{"compound": "Au(111)/ZrS2 monolayer", "method": "r2SCAN+rVV10 with HSE06 band edges", "remark": "this method failed a lab check: a barrier's change between two contacts, against spectra", "φBn [eV]": 0.324, "φBp [eV]": 1.66}
{"compound": "Re/InAlAs2(110) stack", "method": "r2SCAN with HSE06 band edges", "remark": "this method failed a lab check: a barrier's change between two contacts on one III–V crystal; this method failed a lab check: a barrier's change between two nitrides or other such compounds on Si or Ge", "φBn [eV]": 0.287, "φBp [eV]": 1.07}
{"compound": "HfRh/BAs(110) stack", "method": "r2SCAN with HSE06 band edges", "remark": "this method failed its lab check", "φBn [eV]": 1.56, "φBp [eV]": 0.20}
{"compound": "Tb/CdSe(000-1) stack", "method": "r2SCAN with HSE06 band edges", "remark": "this method failed a lab check: a barrier's change between two contacts on one III–V crystal; this method failed a lab check: a barrier's change between two nitrides or other such compounds on Si or Ge; 4f levels left out", "φBn [eV]": -0.24, "φBp [eV]": 1.65}
{"compound": "P41212 Ti5Si4(100) on P42/mnm TiO2(110)", "method": "r2SCAN+rVV10 with HSE06 band edges", "remark": "this method failed a lab check: a barrier's change between two metals on one substrate", "φBn [eV]": 0.393, "φBp [eV]": 2.98}
{"compound": "hexagonal Sr(0001)/wurtzite-derived Zn2PN3(100)", "method": "r2SCAN+rVV10 with HSE06 band edges", "remark": "this method failed a lab check: a barrier's change between two metals on one substrate", "φBn [eV]": 1.99, "φBp [eV]": 2.22}
{"compound": "Pb(111)/SnS2 monolayer", "method": "r2SCAN+rVV10 with HSE06 band edges", "remark": "this method failed a lab check: a barrier's change between two contacts, against spectra", "φBn [eV]": 0.163, "φBp [eV]": 2.30}
{"compound": "amorphous In0.6Si0.4O1.46N0.16 on 4H-SiC", "method": "r2SCAN with hybrid band edges", "remark": "a learned potential made the glass; this method failed a lab check: barrier for electrons", "conduction-band offset (In0.6Si0.4O1.46N0.16 minus 4H-SiC) [eV]": -1.62}
{"compound": "hexagonal ZrNi3(10-10)/β-TeO3(10-11)", "method": "r2SCAN+rVV10 with HSE06 band edges", "remark": "this method failed a lab check: a barrier's change between two metals on one substrate", "φBn [eV]": -0.38, "φBp [eV]": 3.53}
{"compound": "TaB2/F-terminated diamond(110) stack", "method": "r2SCAN with HSE06 band edges", "remark": "this method failed its lab check", "φBn [eV]": 0.94, "φBp [eV]": 4.35}
{"compound": "hexagonal Yb3Si5(10-10)/cubic Rb2PtCl6(111)", "method": "r2SCAN+rVV10 with HSE06 band edges", "remark": "this method failed a lab check: a barrier's change between two metals on one substrate", "φBn [eV]": 1.09, "φBp [eV]": 1.92}
{"compound": "P213 RhSi(111) on P-3m1 SrMg2As2(0001)", "method": "r2SCAN+rVV10 with HSE06 band edges", "remark": "this method failed a lab check: a barrier's change between two metals on one substrate", "φBn [eV]": 1.21, "φBp [eV]": 0.65}
{"compound": "Os(0001) on HfO2(001) (tetragonal zirconia structure)", "method": "r2SCAN+rVV10 with HSE06 band edges", "φBn [eV]": 2.55}
{"compound": "CuS/AlN(0001) stack", "method": "r2SCAN with HSE06 band edges", "remark": "this method failed its lab check", "φBn [eV]": 2.36, "φBp [eV]": 3.25}
{"compound": "monoclinic Nb6C5(11-1)/trigonal Te(10-10)", "method": "r2SCAN+rVV10 with HSE06 band edges", "remark": "this method failed a lab check: a barrier's change between two metals on one substrate", "φBn [eV]": 0.24, "φBp [eV]": 0.17}
{"compound": "Sc/Ge(111) stack", "method": "r2SCAN with HSE06 band edges", "remark": "this method failed a lab check: a barrier's change between two nitrides or other such compounds on Si or Ge", "φBn [eV]": 0.319, "φBp [eV]": 0.334}